First-principles data

- tetragonal Ag₃AsS₄ in I4̄2m: r2SCAN peak center of the strongest Raman line 341 1/cm, integrated intensity of the strongest Raman line as a percentage of the total 68, Raman scattering efficiency of the most intense mode 61000 ×10⁻⁹ per cm per sr, Raman efficiency summed over all modes 90000 ×10⁻⁹ per cm per sr, ⟨ε_∞⟩ 8.03
- orthorhombic SrCaMgAs₂ in Cmc2₁: r2SCAN+rVV10 and r2SCAN peak center of the strongest Raman line 77 1/cm, integrated intensity of the strongest Raman line as a percentage of the total 16, Raman scattering efficiency of the most intense mode 310 ×10⁻⁹ per cm per sr, Raman efficiency summed over all modes 2000 ×10⁻⁹ per cm per sr, ⟨ε_∞⟩ 7.73
- orthorhombic SrCaMgAsP in Cmc2₁: r2SCAN+rVV10 and r2SCAN peak center of the strongest Raman line 185 1/cm, integrated intensity of the strongest Raman line as a percentage of the total 30, Raman scattering efficiency of the most intense mode 470 ×10⁻⁹ per cm per sr, Raman efficiency summed over all modes 1600 ×10⁻⁹ per cm per sr, ⟨ε_∞⟩ 7.34
- half-Heusler VRuSb in F4̄3m: r2SCAN peak center of the strongest Raman line 195 1/cm, integrated intensity of the strongest Raman line as a percentage of the total 94, Raman scattering efficiency of the most intense mode 12000 ×10⁻⁹ per cm per sr, Raman efficiency summed over all modes 12000 ×10⁻⁹ per cm per sr, ⟨ε_∞⟩ 26.71
- AsO2 in Pnma: r2SCAN+rVV10 and r2SCAN peak center of the strongest Raman line 578 1/cm, integrated intensity of the strongest Raman line as a percentage of the total 29, Raman scattering efficiency of the most intense mode 270 ×10⁻⁹ per cm per sr, Raman efficiency summed over all modes 930 ×10⁻⁹ per cm per sr, ⟨ε_∞⟩ 3.51
- α-Cs3Sb2Cl9 in P-3m1: r2SCAN+rVV10 and r2SCAN peak center of the strongest Raman line 248 1/cm, integrated intensity of the strongest Raman line as a percentage of the total 33, Raman scattering efficiency of the most intense mode 800 ×10⁻⁹ per cm per sr, Raman efficiency summed over all modes 2400 ×10⁻⁹ per cm per sr, ⟨ε_∞⟩ 3.58
- hexagonal Nd₃CuSnS₇ in P6₃: r2SCAN peak center of the strongest Raman line 345 1/cm, integrated intensity of the strongest Raman line as a percentage of the total 46, Raman scattering efficiency of the most intense mode 2600 ×10⁻⁹ per cm per sr, Raman efficiency summed over all modes 5700 ×10⁻⁹ per cm per sr, ⟨ε_∞⟩ 7.03
- pyrite-type MgTe₂ in Pa3̄: r2SCAN+rVV10 and r2SCAN peak center of the strongest Raman line 184 1/cm, integrated intensity of the strongest Raman line as a percentage of the total 44, Raman scattering efficiency of the most intense mode 14000 ×10⁻⁹ per cm per sr, Raman efficiency summed over all modes 31000 ×10⁻⁹ per cm per sr, ⟨ε_∞⟩ 8.76
- SrZnO2 in Pnma: r2SCAN peak center of the strongest Raman line 408 1/cm, integrated intensity of the strongest Raman line as a percentage of the total 22, Raman scattering efficiency of the most intense mode 27 ×10⁻⁹ per cm per sr, Raman efficiency summed over all modes 120 ×10⁻⁹ per cm per sr, ⟨ε_∞⟩ 3.88
- rhombohedral LiNbF₆ in R3̄: r2SCAN peak center of the strongest Raman line 686 1/cm, integrated intensity of the strongest Raman line as a percentage of the total 46, Raman scattering efficiency of the most intense mode 70 ×10⁻⁹ per cm per sr, Raman efficiency summed over all modes 150 ×10⁻⁹ per cm per sr, ⟨ε_∞⟩ 2.20
- monoclinic Ag₅AuF₄ in Cm: r2SCAN peak center of the strongest Raman line 82 1/cm, integrated intensity of the strongest Raman line as a percentage of the total 29, Raman scattering efficiency of the most intense mode 4100 ×10⁻⁹ per cm per sr, Raman efficiency summed over all modes 14000 ×10⁻⁹ per cm per sr, ⟨ε_∞⟩ 5.94
- monoclinic Al₃AsSe₃ in Cm: r2SCAN+rVV10 and r2SCAN peak center of the strongest Raman line 168 1/cm, integrated intensity of the strongest Raman line as a percentage of the total 39, Raman scattering efficiency of the most intense mode 1000 ×10⁻⁹ per cm per sr, Raman efficiency summed over all modes 2700 ×10⁻⁹ per cm per sr, ⟨ε_∞⟩ 6.07
- orthorhombic ordered Mg₀.₅Cd₀.₅Se in Pmc2₁: r2SCAN+rVV10 and r2SCAN peak center of the strongest Raman line 80 1/cm, integrated intensity of the strongest Raman line as a percentage of the total 29, Raman scattering efficiency of the most intense mode 99 ×10⁻⁹ per cm per sr, Raman efficiency summed over all modes 340 ×10⁻⁹ per cm per sr, ⟨ε_∞⟩ 5.12
- rhombohedral SrAl₂O(BO₃)₂ in R3̄c: r2SCAN peak center of the strongest Raman line 361 1/cm, integrated intensity of the strongest Raman line as a percentage of the total 32, Raman scattering efficiency of the most intense mode 10 ×10⁻⁹ per cm per sr, Raman efficiency summed over all modes 32 ×10⁻⁹ per cm per sr, ⟨ε_∞⟩ 2.36
- tetragonal MgZn₂BeO₄ in I4̄2m: r2SCAN peak center of the strongest Raman line 606 1/cm, integrated intensity of the strongest Raman line as a percentage of the total 49, Raman scattering efficiency of the most intense mode 46 ×10⁻⁹ per cm per sr, Raman efficiency summed over all modes 93 ×10⁻⁹ per cm per sr, ⟨ε_∞⟩ 3.50
- orthorhombic Ca₃In₂O₆ in Pmc2₁: r2SCAN peak center of the strongest Raman line 520 1/cm, integrated intensity of the strongest Raman line as a percentage of the total 22, Raman scattering efficiency of the most intense mode 55 ×10⁻⁹ per cm per sr, Raman efficiency summed over all modes 250 ×10⁻⁹ per cm per sr, ⟨ε_∞⟩ 3.90
- half-Heusler HoNiSb: r2SCAN peak center of the strongest Raman line 177 1/cm, integrated intensity of the strongest Raman line as a percentage of the total 81, Raman scattering efficiency of the most intense mode 9100 ×10⁻⁹ per cm per sr, Raman efficiency summed over all modes 11000 ×10⁻⁹ per cm per sr, ⟨ε_∞⟩ 16.69
- monoclinic K₂NdP₅O₁₅ in Cc: r2SCAN peak center of the strongest Raman line 1180 1/cm, integrated intensity of the strongest Raman line as a percentage of the total 20, Raman scattering efficiency of the most intense mode 37 ×10⁻⁹ per cm per sr, Raman efficiency summed over all modes 180 ×10⁻⁹ per cm per sr, ⟨ε_∞⟩ 2.50
- tetragonal C₄H₆AgN₃ in I4̄2d: r2SCAN+rVV10 and r2SCAN peak center of the strongest Raman line 3026 1/cm, integrated intensity of the strongest Raman line as a percentage of the total 19, Raman scattering efficiency of the most intense mode 200 ×10⁻⁹ per cm per sr, Raman efficiency summed over all modes 1100 ×10⁻⁹ per cm per sr, ⟨ε_∞⟩ 3.05
- purple gold (AuAl₂): r2SCAN peak center of the strongest Raman line 258 1/cm
- Ag2HfTeO6 in R3: r2SCAN peak center of the strongest Raman line 626 1/cm, integrated intensity of the strongest Raman line as a percentage of the total 52, Raman scattering efficiency of the most intense mode 1900 ×10⁻⁹ per cm per sr, Raman efficiency summed over all modes 3600 ×10⁻⁹ per cm per sr, ⟨ε_∞⟩ 4.43
- tetragonal Ta₉VO₂₅ in I4̄: r2SCAN peak center of the strongest Raman line 661 1/cm, integrated intensity of the strongest Raman line as a percentage of the total 13, Raman scattering efficiency of the most intense mode 260 ×10⁻⁹ per cm per sr, Raman efficiency summed over all modes 1900 ×10⁻⁹ per cm per sr, ⟨ε_∞⟩ 4.73
- α-Ge₃N₄: r2SCAN peak center of the strongest Raman line 164 1/cm, integrated intensity of the strongest Raman line as a percentage of the total 27, Raman scattering efficiency of the most intense mode 63 ×10⁻⁹ per cm per sr, Raman efficiency summed over all modes 230 ×10⁻⁹ per cm per sr, ⟨ε_∞⟩ 4.78
- monoclinic Ca₄HoO(BO₃)₃ in Cm: r2SCAN peak center of the strongest Raman line 941 1/cm, integrated intensity of the strongest Raman line as a percentage of the total 15, Raman scattering efficiency of the most intense mode 11 ×10⁻⁹ per cm per sr, Raman efficiency summed over all modes 76 ×10⁻⁹ per cm per sr, ⟨ε_∞⟩ 3.03